DFT-r2SCAN predicts that MnCo₃Pd₂Ni₂ (space group P4̄m2) has a volume of the unit cell (Z = 1) of 98.29 Å³ and a volume per atom of 12.29 Å³.
DFT-r2SCAN gives Pt₁₅Sc₁₆GeO₅₆ (space group R3̄m) a volume of the unit cell (hexagonal axes, Z = 3) of 2864 Å³ and a volume per atom of 10.85 Å³.
SevenNet-0 (machine-learned potential) gives Li₂BiSbSe₄ (space group P2/m) a volume of the unit cell (8 atoms) of 192.8 Å³.
rVV10 predicts that Bi2S2Se (space group R-3m) has a volume of the unit cell (hexagonal axes, 15 atoms) of 418.4 Å³ and a volume per atom of 27.89 Å³.
HSE03 gives PtNiAl₂ (space group I4̄m2) a volume of the unit cell (Z = 2) of 105.6 Å³ and a volume per atom of 13.20 Å³.
DFT-r2SCAN gives U₂PtC₂ (space group I4/mmm) a volume of the unit cell of 158.7 Å³ and a number of formula units Z of 2.
r2SCAN+rVV10 gives SiO2 (space group P-1) a volume of the unit cell of 1013 Å³, a number of formula units Z of 20 and a volume per atom of 16.89 Å³.
SevenNet-l3i5 (machine-learned potential) predicts that FeSi-type RuSi (space group P2₁3) has a volume of the unit cell (8 atoms) of 107.3 Å³.
DFT-PBEsol predicts that In5Ga2Sb3As4 (space group R3m) has a volume of the unit cell (hexagonal axes, Z = 3) of 1229 Å³.
DFT-PBE gives Ge3SiO8 (space group Cmmm) a volume of the unit cell of 223.2 Å³ and a number of formula units Z of 2.
vdW-DF-cx predicts that Sb₂Te₅ (space group R3̄m) has a volume of the unit cell (hexagonal axes, 21 atoms) of 639.7 Å³.
DFT-r2SCAN gives ZnSc₂CSn (space group P4/mmm) a volume of the unit cell (Z = 1) of 86.30 Å³.
DFT-r2SCAN predicts that Sc₂Ta₂C₃ (space group R3̄m) has a volume of the unit cell (hexagonal axes, 21 atoms) of 284.3 Å³ and a volume per atom of 13.54 Å³.
DFT-HSE06 predicts that A15 Mo3Si (space group Pm-3n) has a volume of the unit cell (Z = 2) of 114.7 Å³.
DFT (LDA) gives Mg₃Zn₂O₅ (space group Immm) a volume of the unit cell of 187.0 Å³ and a number of formula units Z of 2.
DFT (LDA) predicts that Ta₆WB₇ (space group C2/m) has a volume of the unit cell of 320.8 Å³ and a number of formula units Z of 2.
DFT-r2SCAN predicts that HfNiPdZn (space group P4/nmm) has a volume of the unit cell (Z = 2) of 118.1 Å³.
DFT-r2SCAN predicts that CsNa2YBi2 (space group P2/c) has a volume of the unit cell of 1407 Å³ and a number of atoms in the cell of 36.
DFT-PBE predicts that Cs2BaSrF6 (space group Fm-3m) has a volume of the unit cell of 980.0 Å³ and a number of formula units Z of 4.
r2SCAN+rVV10 predicts that LaNiO2 (space group P4/mmm) has a volume of the unit cell (Z = 1) of 52.00 Å³ and a volume per atom of 13.00 Å³.
r2SCAN+rVV10 gives AgAl2Te3Br (space group Cm) a volume of the unit cell (14 atoms) of 448.3 Å³ and a volume per atom of 32.02 Å³.
PET-OMAD-S (machine-learned potential) gives TaSe₄ (space group P4/mcc) a volume of the unit cell (10 atoms) of 220.2 Å³ and a volume per atom of 22.02 Å³.
MACE-MPA-0 (machine-learned potential) gives YInCu₂Sn₂S₆ (space group C2) a volume of the unit cell of 528.9 Å³ and a number of formula units Z of 2.
DFT-HSE06 predicts that Ru6Al5P (space group Immm) has a volume of the unit cell of 307.9 Å³ and a number of formula units Z of 2.